## Cs2MnI5Br (space group I4mm)
PET-OMat-S (machine-learned potential) results
cell volume V: 782.2 Å³
number of formula units Z: 2